DFT results

monoclinic BaPbHfZrO<sub>6</sub> (space group Cm, No. 8) by r2SCAN → formation energy from the elements -3.18 eV/atom
tetragonal NiPtO<sub>4</sub> (space group I4<sub>1</sub>md, No. 109) by r2SCAN+U → ε<sub>2</sub> at 0.5 eV excluding the intraband (Drude) term 36, ε<sub>2</sub> at 0.75 eV excluding the intraband (Drude) term 21, ε<sub>2</sub> at 1 eV excluding the intraband (Drude) term 17, ε<sub>2</sub> at 1.25 eV excluding the intraband (Drude) term 12, ε<sub>2</sub> at 1.5 eV excluding the intraband (Drude) term 9.2, ε<sub>2</sub> at 2 eV excluding the intraband (Drude) term 4.9
orthorhombic Ba<sub>2</sub>Mg<sub>3</sub>Bi<sub>4</sub> (space group Cmce, No. 64) by r2SCAN+rVV10 → N(E<sub>F</sub>) with SOC 0.27 per eV per atom
tetragonal InNbO<sub>3</sub> (space group P4mm, No. 99) by HSE06 (remark: doubtful: two programs disagree under PBEsol) → theoretical band gap 1.94 eV
monoclinic La<sub>2</sub>NiSnO<sub>6</sub> (space group P2<sub>1</sub>/c, No. 14) by r2SCAN+U → root-mean-square displacement of La along one axis at 0 K 0.034 Å, root-mean-square displacement of Ni along one axis at 0 K 0.039 Å, root-mean-square displacement of Sn along one axis at 0 K 0.029 Å, root-mean-square displacement of O along one axis at 0 K 0.058 Å
trigonal SrBiNpO<sub>6</sub> (space group P-31c, No. 163) by r2SCAN shifted to the HSE06 gap → photon energy at which the direct absorption coefficient reaches 1 μm⁻¹ 3.01 eV, theoretical absorption threshold measured from the band-gap energy 0.13 eV, photon energy at which the direct absorption coefficient reaches 10 μm⁻¹ 3.77 eV, direct optical absorption coefficient α at λ = 589 nm 0.00 per μm, maximum theoretical PV efficiency for a 0.5-micrometer-thick absorber (direct absorption only) 2.9 %
monoclinic Gd<sub>2</sub>RuO<sub>5</sub> (space group P2<sub>1</sub>/c, No. 14) by r2SCAN → ρ<sub>calc</sub> 8.55 g/cm^3, energy above the convex hull of competing phases 72 meV atom⁻¹, energy of cohesion 6.32 eV/atom, density of states at the Fermi level 0.21 per eV per atom
rhombohedral AgNO<sub>3</sub> (space group R3c, No. 161), conduction electrons by HSE06 with spin–orbit coupling → S (600 K, doping 1e+18 cm⁻³) -659 μV K⁻¹, S (600 K, doping 1e+19 cm⁻³) -461 μV K⁻¹, S (600 K, doping 1e+20 cm⁻³) -266 μV K⁻¹, S (600 K, doping 1e+21 cm⁻³) -99 μV K⁻¹
trigonal AgCuGeF<sub>6</sub> (space group P-31c, No. 163) by r2SCAN (remark: has imaginary modes; may be too low, without LO-TO splitting) → high-frequency edge of the phonon DOS 609 cm⁻¹
orthorhombic Cu<sub>4</sub>OF<sub>5</sub> (space group Pmn2<sub>1</sub>, No. 31) by r2SCAN → normalized volume derivative of the magnetic moment, (V/M)(dM/dV) 0.07, bulk modulus B 66.1 GPa
rhombohedral Hf<sub>3</sub>NbS<sub>8</sub> (space group R-3m, No. 166) by r2SCAN+rVV10 → electronic DOS at the Fermi energy 0.18 per eV per atom
tetragonal La<sub>3</sub>Si<sub>6</sub>N<sub>11</sub> (space group P4bm, No. 100) by r2SCAN → maximum squared thickness-shear coupling factor 2.8 %, max. e31,f (clamped film) 0.17 C m⁻², max. energy harvesting FoM 0.2 GPa
CaPd2Sb (space group Pnma) by r2SCAN → ⟨V<sub>Bader</sub>⟩(Ca) 14.2 Å^3, ⟨V<sub>Bader</sub>⟩(Pd) 23.1 Å^3, ⟨V<sub>Bader</sub>⟩(Sb) 23.9 Å^3
NaBa3Ir2O9 (space group P63/mmc) by r2SCAN → stiffness coefficient c<sub>11</sub> 154 GPa, stiffness coefficient c<sub>12</sub> 57.9 GPa, stiffness coefficient c<sub>13</sub> 58.8 GPa, stiffness coefficient c<sub>33</sub> 160 GPa, stiffness coefficient c<sub>44</sub> 18.9 GPa
trigonal MgCa<sub>2</sub>F<sub>6</sub> (space group P-31m, No. 162), -3% uniaxial deformation along [0001] by r2SCAN → frequency of the lowest Γ-point optical mode (negative values denote imaginary frequencies) -86.43 cm⁻¹, mean electronic dielectric constant ε<sub>∞</sub> 2.087, long-wavelength index of refraction (isotropic average) 1.445, birefringence (n<sub>e</sub> − n<sub>o</sub>) -0.044
layered LiRhO<sub>2</sub>, point defect Cd<sub>Li</sub>, 1 in every 13 substituted by r2SCAN (remark: doubtful) → substitution energy 4.01 eV
monoclinic Sc<sub>8</sub>CoAg<sub>2</sub> (space group C2/m, No. 12) by r2SCAN (remark: metallic, and in good metals electrons carry most of the heat) → B/G 2.02, longitudinal elastic wave velocity (v<sub>l</sub>) 5.04 km s⁻¹, sound velocity v<sub>T</sub> (shear mode) 2.76 km s⁻¹, average sound speed v<sub>avg</sub> 3.07 km s⁻¹, Debye temperature (Θ<sub>D</sub>) 330 K, κ<sub>L</sub>,min 0.77 W m⁻¹ K⁻¹
Zr2TiZn (space group P4/mmm) by PET-MAD-S 1.6 (machine-learned potential) (remark: doubtful: it relaxed to a cell whose proportions differ from the given one's by over 8%) → Hill shear modulus 24.91 GPa, Hill-averaged Young's modulus 68.61 GPa, c<sub>11</sub> 125.4 GPa, c<sub>12</sub> 66.04 GPa, c<sub>13</sub> 90.28 GPa, c<sub>33</sub> 95.28 GPa
rhombohedral ZnO (space group R3m, No. 160) by r2SCAN → ion-clamped dielectric constant 4.44, vibrational part of the static dielectric constant 4.74, optical refractive index 2.11, optical birefringence 0.007, optical reflectivity at photon energies below E<sub>g</sub> 0.127, electronic dipole polarizability 3.01 Å³ per formula unit; vs experiment: ZnO (P63mc): electronic permittivity = 3.7, refractive index = 2.1 (at 450 nm); ZnO (zincite, P63mc): size of the birefringence = 0.016 (at 589 nm, natural crystal, 99.63% ZnO)
Heusler Rh<sub>2</sub>CuSn by r2SCAN+rVV10 → density of states N(E) averaged over approximately E<sub>F</sub> ± 0.2 eV 0.379 states/eV per atom, Fermi-surface average of v<sub>F</sub> 5.435 10⁵ m/s, Drude plasma energy ħω_p averaged over directions 5.133 eV, directionally averaged resistivity–mean free path product 13.32 10⁻¹⁶ Ω m²
monoclinic Li<sub>4</sub>PbFeO<sub>6</sub> (space group C2, No. 5) by HSE06 → maximum magnitude of the atomic-sphere moment μ(Fe) 3.33 μ_B
Ba2PdZn6Al (space group R-3m) by r2SCAN → reflectance at a wavelength of 450 nm 58 %, reflectance at a wavelength of 550 nm 61 %, reflectance at a wavelength of 633 nm 60 %, reflectance at a wavelength of 650 nm 62 %
monoclinic Sc<sub>4</sub>AuPSe<sub>2</sub> (space group P2/m, No. 10) by r2SCAN → Sc 3d orbital occupancy per atom 1.9, centre of gravity of the occupied Sc 3d states with respect to the Fermi energy -2.75 eV, Au 5d orbital occupancy per atom 9.6, centre of gravity of the occupied Au 5d states with respect to the Fermi energy -5.45 eV, P 3p orbital occupancy per atom 4.1, centre of gravity of the occupied P 3p states with respect to the Fermi energy -3.30 eV
CrPt6Cu (space group P4/mmm) by r2SCAN → N(E<sub>F</sub>) with SOC 1.07 per eV per atom, binding energy per atom relative to free atoms (SOC included) 5.01 eV/atom
Sn5SSe4 (space group C2/m) by HSE12s → theoretical band gap 0.00 eV
trigonal NaPbIrH<sub>6</sub> (space group P3m1, No. 156) by LDA → frequency of the lowest Γ-point optical mode (negative values denote imaginary frequencies) 63.47 cm⁻¹, mean electronic dielectric constant ε<sub>∞</sub> 7.164, long-wavelength index of refraction (isotropic average) 2.676, birefringence (n<sub>e</sub> − n<sub>o</sub>) -0.221
TaW6Ti (space group P4/mmm) by r2SCAN → c<sub>33</sub> 424.6 GPa, c<sub>44</sub> 81.82 GPa, Poisson's ratio (Voigt–Reuss–Hill average) 0.343, aggregate compressional wave velocity V<sub>P</sub> 4.839 km s⁻¹, polycrystalline shear wave velocity 2.367 km s⁻¹, Debye temperature from elastic wave velocities 314.0 K
GaVO4 (space group F-43m) by LDA+U (remark: doubtful) → effective mass of electrons 5.27 m_e
LiAlSe2 (space group Pna21) by r2SCAN → energy separation ΔE to the next valence band 0.02 eV
orthorhombic PdSi<sub>2</sub> (space group Cmce, No. 64) by r2SCAN → reflectance at a wavelength of 450 nm 53 %, reflectance at a wavelength of 550 nm 48 %, reflectance at a wavelength of 633 nm 49 %, reflectance at a wavelength of 650 nm 48 %
Ti4Ru7Ge6 (space group Im-3m) by r2SCAN → solar absorptance of an opaque sample 41 %, visible light transmission (VLT) through a 10 nm film 15 %, interband ε<sub>2</sub> averaged over 800–2500 nm 39
CaTiTeO6 (space group P312) by r2SCAN → modulus of rigidity 54 GPa, elastic modulus 139 GPa